DFT results

rev-vdW-DF2 run on ReMoS3Te (P3m1) finished: cell volume = 115.0 Å³, number of formula units Z = 1
PET-OMAD-S (machine-learned potential) run on alpha-quartz germanium dioxide finished: conventional cell volume = 122.4 Å³, number of formula units Z = 3
r2SCAN+rVV10 run on Ti2MoCd (Fm-3m, cubic) finished: cell volume V (16 atoms) = 267.2 Å³
r2SCAN run on GdRu5Si3 (P4/nmm, tetragonal) finished: volume of the conventional unit cell (Z = 2) = 274.1 Å³, volume per atom = 15.23 Å³
PBEsol run on half-Heusler VFeSb finished: cell volume = 189.6 Å³, number of atoms in the cell = 12, volume per atom = 15.80 Å³
r2SCAN run on copper(II) chromate (CuCrO4) (I-4, tetragonal) finished: unit cell volume (Z = 2) = 168.8 Å³
r2SCAN run on zirconium monogermanide (ZrGe) (P63/mmc, hexagonal) finished: cell volume V = 85.84 Å³, number of atoms in the cell = 4
PBEsol run on La2Ir4GeSi3 (P-4m2) finished: cell volume (10 atoms) = 175.7 Å³, volume per atom = 17.57 Å³
r2SCAN run on Hf3CN2 (P-62m) finished: cell volume V (Z = 1) = 73.65 Å³
r2SCAN run on Ag5MgSbO6 (P-31c, trigonal) finished: unit-cell volume (26 atoms) = 346.6 Å³
r2SCAN run on MgZr5Zn3 (P63/mcm, hexagonal) finished: unit-cell volume (18 atoms) = 355.5 Å³
PBEsol run on BaSrPd2Zn2 (C2/m, monoclinic) finished: unit-cell volume = 291.6 Å³, number of formula units Z = 2